First-principles data

Q: What does r2SCAN give for triclinic Ir$_{2}$Cu$_{2}$Zn$_{3}$ (P-1)?
A: The product of resistivity and electron mean free path along the least favourable axis is 15.1 ×10⁻¹⁶ Ω m².

Task: estimate the HSE06 result for monoclinic W$_{2}$Mo$_{2}$NbCrC$_{6}$ (Cm) (-3.6% isotropic strain within the (001) plane).
Answer: theoretical bandgap 0.0 eV

Task: estimate the r2SCAN result for trigonal HfTiInN (P-3m1).
Answer: elastic stiffness C11 289 GPa, elastic stiffness C12 84.4 GPa, elastic stiffness C13 85.5 GPa, elastic stiffness C33 273 GPa, elastic stiffness C44 100 GPa and elastic stiffness C14 -5.2 GPa

Task: estimate the HSE06 result for Al5C3N (P63/mmc).
Answer: high-frequency dielectric constant 6.37, refraction index 2.52, birefringence magnitude 0.129, sub-gap reflectivity R 0.187 and electronic dipole polarizability 15.3 Å³ per formula unit

Q: What does r²SCAN+rVV10 give for AuTe2Cl (Cmcm, #63)?
A: The lightness (L*) is 76, the CIELAB a* is -3, the CIELAB b* is 4 and the C* is 5.

Q: What does PBEsol give for hexagonal Cu$_{5}$Ag (P-6m2)?
A: The bulk modulus K is 154 GPa.

Task: estimate the r²SCAN+rVV10 result for B2 UBi.
Answer: distance between the nearest uranium and bismuth atoms 3.31 Å

Task: estimate the r²SCAN with HSE06's shift result for a-Sb$_{0.06}$Te$_{0.14}$Se$_{0.8}$ (remark: a learned potential made the glass; this method failed a lab check: Tauc gap, between like materials).
Answer: theoretical Tauc band gap 1.014 eV